r²SCAN gives FeAl2B2 (P4/mbm) a cell volume (Z = 2) of 95.30 Å³.
PBEsol gives MnAu4Cd3 (I4/mmm) a cell volume (Z = 2) of 282.7 Å³ and a volume per atom of 17.67 Å³.
MACE-MPA-0+D3(BJ) (machine-learned potential) gives Zn₂CdS₂Se (P3m1) a unit cell volume (Z = 1) of 133.4 Å³ and a volume per atom of 22.24 Å³.
r2SCAN+D4 gives GeSb₂Te₄ (R3m) a unit cell volume (hexagonal axes, Z = 3) of 661.7 Å³ and a volume per atom of 31.51 Å³.
r²SCAN predicts that La10O10TeSe4 (P-3m1) has a cell volume V (Z = 1) of 529.2 Å³ and a volume per atom of 21.17 Å³.
revTPSS predicts that tetragonal CsAuBr3 perovskite (I4/mmm) has a cell volume (Z = 4) of 701.6 Å³.
r²SCAN predicts that ZnV₄C₃ (P6₃/mmc) has a cell volume (16 atoms) of 165.6 Å³.
PBEsol+D3 predicts that Mg₄Te₂I₃Br (Cm) has a unit cell volume of 575.5 Å³, a number of formula units Z of 2 and a volume per atom of 28.78 Å³.